## IrO2(101) covered by BeO(10-10)
r2SCAN+rVV10 results
remark: this method missed its lab check
film's static dielectric constant along the surface normal: 6.70

## bcc W(110) covered by CaZrO3(100)
r2SCAN+rVV10 results
remark: this method missed its lab check
film's static dielectric constant along the surface normal: 27.9

## RuAl(110) covered by c-BN(110)
r2SCAN+rVV10 results
remark: this method missed its lab check
film's static dielectric constant along the surface normal: 7.13